r²SCAN predicts that BaPt2GeSi [#129] has an energy above hull of 102 meV/atom, a cohesive energy of 5.23 eV/atom, a states at Fermi level of 0.48 per eV per atom, an unenhanced Sommerfeld coefficient of 5.60 mJ/(mol K²), a density of 10.35 g/cm³ and a formation energy with spin-orbit coupling of -0.820 eV/atom.
r²SCAN gives Y4GaSb [C2/c] an energy above hull of 88 meV/atom, a cohesive energy of 4.33 eV/atom, a states at Fermi level of 0.65 per eV per atom, an unenhanced Sommerfeld coefficient of 9.18 mJ/(mol K²), a density of 5.31 g/cm³ and a formation energy with spin-orbit coupling of -0.686 eV/atom.
r²SCAN predicts that the La-Rh-Ga-Sn compound La2Rh5Ga2Sn [#127] has an energy above hull of 52 meV/atom, a cohesive energy of 5.19 eV/atom, a states at Fermi level of 0.29 per eV per atom, an unenhanced Sommerfeld coefficient of 6.9 mJ/(mol K²), a density of 9.64 g/cm³ and a formation energy with spin-orbit coupling of -0.789 eV/atom.
r²SCAN predicts that the La-Y compound La4Y3 [#71] has an energy above hull of 32 meV/atom, a cohesive energy of 3.98 eV/atom, a states at Fermi level of 1.12 per eV per atom, an unenhanced Sommerfeld coefficient of 18.55 mJ/(mol K²) and a density of 5.34 g/cm³.
r²SCAN predicts that the Sr-Pt-Ag-Al compound SrPtAgAl5 [#44] has an energy above hull of 31 meV/atom, a cohesive energy of 4.08 eV/atom, a states at Fermi level of 0.26 per eV per atom, an unenhanced Sommerfeld coefficient of 4.88 mJ/(mol K²), a density of 5.65 g/cm³ and a formation energy with spin-orbit coupling of -0.535 eV/atom.
r²SCAN predicts that K6PdF12 (potassium palladium fluoride) [#148] has an energy above hull of 66 meV/atom, a cohesive energy of 3.34 eV/atom, a states at Fermi level of 0.65 per eV per atom, an unenhanced Sommerfeld coefficient of 29.3 mJ/(mol K²) and a density of 2.64 g/cm³.
r²SCAN predicts that Yb3Ir4Ge13 (ytterbium iridium germanide) [#223] has an energy above hull of 34 meV/atom, a cohesive energy of 4.72 eV/atom, a states at Fermi level of 0.56 per eV per atom, an unenhanced Sommerfeld coefficient of 26.4 mJ/(mol K²), a density of 10.22 g/cm³ and a formation energy with spin-orbit coupling of -0.465 eV/atom.
r²SCAN predicts that KBaAu2H6 (potassium barium gold hydride) [#15] has an energy above hull of 46 meV/atom, a cohesive energy of 2.67 eV/atom, a states at Fermi level of 0.25 per eV per atom, an unenhanced Sommerfeld coefficient of 6.0 mJ/(mol K²), a density of 6.18 g/cm³ and a formation energy with spin-orbit coupling of -0.303 eV/atom.
r²SCAN gives Fe4Pd5Ag [P4/mmm] an energy above hull of 14 meV/atom, a cohesive energy of 4.31 eV/atom, a states at Fermi level of 0.66 per eV per atom, an unenhanced Sommerfeld coefficient of 15.5 mJ/(mol K²) and a density of 10.1 g/cm³.
r²SCAN+rVV10 gives the Sr-La-Cu compound SrLaCu2 [#160] an energy above hull of 86 meV/atom, a cohesive energy of 3.65 eV/atom, a states at Fermi level of 0.90 per eV per atom, an unenhanced Sommerfeld coefficient of 8.48 mJ/(mol K²) and a density of 5.06 g/cm³.
r²SCAN gives Nb6AlSb (niobium aluminum antimonide) [#200] an energy above hull of 27 meV/atom, a cohesive energy of 5.88 eV/atom, a states at Fermi level of 1.13 per eV per atom, an unenhanced Sommerfeld coefficient of 21.28 mJ/(mol K²), a density of 8.16 g/cm³ and a formation energy with spin-orbit coupling of -0.286 eV/atom.
r²SCAN predicts that Pt3B (platinum boride) [#182] has an energy above hull of 51 meV/atom, a cohesive energy of 5.99 eV/atom, a states at Fermi level of 0.32 per eV per atom, an unenhanced Sommerfeld coefficient of 3.00 mJ/(mol K²), a density of 18.13 g/cm³ and a formation energy with spin-orbit coupling of -0.149 eV/atom.
r²SCAN gives the Sc-Al-Sn compound Sc4Al3Sn [#25] an energy above hull of 125 meV/atom, a cohesive energy of 4.23 eV/atom, a states at Fermi level of 0.82 per eV per atom, an unenhanced Sommerfeld coefficient of 15.36 mJ/(mol K²), a density of 3.59 g/cm³ and a formation energy with spin-orbit coupling of -0.458 eV/atom.
r²SCAN predicts that La2RhPd3P4 (lanthanum rhodium palladium phosphide) [#115] has an energy above hull of 96 meV/atom, a cohesive energy of 4.98 eV/atom, a states at Fermi level of 0.41 per eV per atom, an unenhanced Sommerfeld coefficient of 9.5 mJ/(mol K²) and a density of 7.70 g/cm³.
r²SCAN predicts that YMn5Si3 (yttrium manganese silicide) [#63] has an energy above hull of 107 meV/atom, a cohesive energy of 4.18 eV/atom, a states at Fermi level of 0.50 per eV per atom, an unenhanced Sommerfeld coefficient of 10.71 mJ/(mol K²) and a density of 5.42 g/cm³.
r²SCAN+rVV10 predicts that Sr4PtI4 (strontium platinum iodide) [#12] has an energy above hull of 8 meV/atom, a cohesive energy of 3.71 eV/atom, a states at Fermi level of 0.21 per eV per atom, an unenhanced Sommerfeld coefficient of 4.41 mJ/(mol K²), a density of 5.02 g/cm³ and a formation energy with spin-orbit coupling of -1.492 eV/atom.
r²SCAN gives Ca2Ir3CuGe4 (calcium iridium copper germanide) [#115] an energy above hull of 82 meV/atom, a cohesive energy of 5.07 eV/atom, a states at Fermi level of 0.52 per eV per atom, an unenhanced Sommerfeld coefficient of 12.2 mJ/(mol K²), a density of 9.35 g/cm³ and a formation energy with spin-orbit coupling of -0.566 eV/atom.
r²SCAN gives Pt6Bi2P [C2/m] an energy above hull of 110 meV/atom, a cohesive energy of 4.86 eV/atom, a states at Fermi level of 0.68 per eV per atom, an unenhanced Sommerfeld coefficient of 14.40 mJ/(mol K²), a density of 16.61 g/cm³ and a formation energy with spin-orbit coupling of -0.086 eV/atom.
r²SCAN predicts that AmMo2Si2C [#123] has an energy above hull of 0.0 meV/atom, a cohesive energy of 5.50 eV/atom, a states at Fermi level of 0.48 per eV per atom, an unenhanced Sommerfeld coefficient of 6.72 mJ/(mol K²), a density of 8.81 g/cm³ and a formation energy with spin-orbit coupling of -0.430 eV/atom.
r²SCAN+rVV10 gives Ba3Ge2Te6 [#139] an energy above hull of 125 meV/atom, a cohesive energy of 3.81 eV/atom, a states at Fermi level of 0.22 per eV per atom, an unenhanced Sommerfeld coefficient of 5.6 mJ/(mol K²), a density of 5.38 g/cm³ and a formation energy with spin-orbit coupling of -1.097 eV/atom.
r²SCAN+rVV10 predicts that Ba2ZnInN [P21/m] has an energy above hull of 87 meV/atom, a cohesive energy of 3.23 eV/atom, a states at Fermi level of 0.48 per eV per atom, an unenhanced Sommerfeld coefficient of 5.60 mJ/(mol K²) and a density of 5.37 g/cm³.
r²SCAN gives La2Ni3AuSi4 [P-4m2] an energy above hull of 24 meV/atom, a cohesive energy of 5.15 eV/atom, a states at Fermi level of 0.46 per eV per atom, an unenhanced Sommerfeld coefficient of 10.7 mJ/(mol K²), a density of 7.52 g/cm³ and a formation energy with spin-orbit coupling of -0.766 eV/atom.
r²SCAN gives LaMnFeP2 [I-4m2] an energy above hull of 88 meV/atom, a cohesive energy of 4.68 eV/atom, a states at Fermi level of 0.38 per eV per atom, an unenhanced Sommerfeld coefficient of 4.55 mJ/(mol K²) and a density of 5.93 g/cm³.
r²SCAN predicts that the Zr-Ni-Al compound Zr3Ni12Al [#123] has an energy above hull of 20 meV/atom, a cohesive energy of 5.20 eV/atom, a states at Fermi level of 0.31 per eV per atom, an unenhanced Sommerfeld coefficient of 11.5 mJ/(mol K²) and a density of 8.46 g/cm³.
r²SCAN predicts that RhPtAs (rhodium platinum arsenide) [#216] has an energy above hull of 85 meV/atom, a cohesive energy of 5.00 eV/atom, a states at Fermi level of 0.76 per eV per atom, an unenhanced Sommerfeld coefficient of 5.37 mJ/(mol K²), a density of 12.8 g/cm³ and a formation energy with spin-orbit coupling of -0.311 eV/atom.
r²SCAN predicts that the Ti-Ru-Pd compound Ti4Ru3Pd [#47] has an energy above hull of 54 meV/atom, a cohesive energy of 5.93 eV/atom, a states at Fermi level of 0.77 per eV per atom, an unenhanced Sommerfeld coefficient of 14.56 mJ/(mol K²) and a density of 8.49 g/cm³.
r²SCAN predicts that the La-Rh-In compound La4RhIn12 [#229] has an energy above hull of 0.0 meV/atom, a cohesive energy of 3.57 eV/atom, a states at Fermi level of 0.33 per eV per atom, an unenhanced Sommerfeld coefficient of 13.4 mJ/(mol K²) and a density of 7.71 g/cm³.
r²SCAN predicts that the Ta-Co compound Ta5Co [#12] has an energy above hull of 60 meV/atom, a cohesive energy of 7.45 eV/atom, a states at Fermi level of 0.68 per eV per atom, an unenhanced Sommerfeld coefficient of 9.60 mJ/(mol K²), a density of 15.81 g/cm³ and a formation energy with spin-orbit coupling of -0.038 eV/atom.
r²SCAN gives MgPt7Ge2Bi2 [I4/mmm] an energy above hull of 69 meV/atom, a cohesive energy of 4.90 eV/atom, a states at Fermi level of 0.43 per eV per atom, an unenhanced Sommerfeld coefficient of 12.1 mJ/(mol K²), a density of 13.73 g/cm³ and a formation energy with spin-orbit coupling of -0.365 eV/atom.
r²SCAN predicts that the La-Mg-Al compound La2Mg16Al [#160] has an energy above hull of 19 meV/atom, a cohesive energy of 2.14 eV/atom, a states at Fermi level of 0.29 per eV per atom, an unenhanced Sommerfeld coefficient of 13.1 mJ/(mol K²) and a density of 2.50 g/cm³.
r²SCAN gives CuZnAl [Pnma] an energy above hull of 87 meV/atom, a cohesive energy of 3.07 eV/atom, a states at Fermi level of 0.28 per eV per atom, an unenhanced Sommerfeld coefficient of 1.98 mJ/(mol K²) and a density of 5.78 g/cm³.
r²SCAN gives the Sr-Au-Zn compound SrAu9Zn2 [#141] an energy above hull of 15 meV/atom, a cohesive energy of 3.28 eV/atom, a states at Fermi level of 0.31 per eV per atom, an unenhanced Sommerfeld coefficient of 8.8 mJ/(mol K²), a density of 14.58 g/cm³ and a formation energy with spin-orbit coupling of -0.320 eV/atom.